First-principles data

formula, theory, remark, result
"P-6m2 MoP(0001) on Cmcm InPO4(112), fit 2", r2SCAN+rVV10 with HSE06 band edges, this method failed a lab check: a barrier's change between two metals on one substrate, Schottky barrier height for electrons 1.22 eV; Schottky barrier height for holes 3.31 eV
VN(100) deposited on SrSe(100), r2SCAN+rVV10 with HSE06 band edges, this method failed a lab check: a barrier's change between two metals on one substrate, Schottky barrier height for electrons 1.30 eV; Schottky barrier height for holes 1.64 eV
InAlAs2(110)–Pt7Cu interface, r2SCAN with HSE06 band edges, this method failed its lab check, Schottky barrier height for electrons 0.43 eV; Schottky barrier height for holes 0.93 eV
monolayer ZrSe3 on VS2, r2SCAN+rVV10 with HSE06 band edges, "this method failed a lab check: a barrier's change between two contacts, against spectra", Schottky barrier height for electrons 0.964 eV; Schottky barrier height for holes 0.260 eV
monolayer SnSe on CuZn(110), r2SCAN+rVV10 with HSE06 band edges, "this method failed a lab check: a barrier's change between two contacts, against spectra", Schottky barrier height for electrons 0.719 eV; Schottky barrier height for holes 0.826 eV
Cu(100)–monolayer MoS2 interface, r2SCAN+rVV10 with HSE06 band edges, "this method failed a lab check: a barrier's change between two contacts, against spectra", Schottky barrier height for electrons 0.558 eV; Schottky barrier height for holes 1.52 eV
IrO2(101) deposited on AlInN2(110) [wurtzite (10-10)], r2SCAN+rVV10 with HSE06 band edges, this method failed a lab check: a barrier's change between two metals on one substrate, Schottky barrier height for electrons 1.42 eV; Schottky barrier height for holes 1.09 eV
Mn2Au(001) deposited on Ca3PN(100), r2SCAN+rVV10 with HSE06 band edges, this method failed a lab check: a barrier's change between two metals on one substrate, Schottky barrier height for electrons 1.04 eV; Schottky barrier height for holes 0.575 eV
P63/mcm Ta5N6(10-12) on P-31m CaSb2O6(10-11), r2SCAN+rVV10 with HSE06 band edges, this method failed a lab check: a barrier's change between two metals on one substrate, Schottky barrier height for electrons 0.291 eV; Schottky barrier height for holes 4.51 eV
Bi2Ir2O7(100) deposited on SiO2(100) (I-42d), r2SCAN+rVV10 with HSE06 band edges, this method failed a lab check: a barrier's change between two metals on one substrate, Schottky barrier height for electrons 3.58 eV; Schottky barrier height for holes 4.25 eV
Si(001)–PdSn3 interface, r2SCAN with HSE06 band edges, this method failed its lab check, Schottky barrier height for electrons 0.63 eV; Schottky barrier height for holes 0.49 eV
Tb(10-10) deposited on InGaP2(001) [zincblende (100)], r2SCAN+rVV10 with HSE06 band edges, this method failed a lab check: a barrier's change between two metals on one substrate; 4f levels left out, Schottky barrier height for electrons 0.99 eV; Schottky barrier height for holes 0.79 eV
Ca5Si3 on Si(111), r2SCAN with HSE06 band edges, this method failed its lab check, Schottky barrier height for electrons 0.64 eV; Schottky barrier height for holes 0.48 eV
Pt(110) deposited on Li2S(111), r2SCAN+rVV10 with HSE06 band edges, this method failed a lab check: a barrier's change between two metals on one substrate, Schottky barrier height for electrons 1.79 eV; Schottky barrier height for holes 2.54 eV
Au(001)–rock salt-structured CaO(110) interface, r2SCAN+rVV10 with HSE06 band edges, -, Schottky barrier height for electrons 2.76 eV
6H-SiC(0001)–Pd3B interface, r2SCAN with HSE06 band edges, this method failed its lab check, Schottky barrier height for electrons 1.06 eV; Schottky barrier height for holes 1.85 eV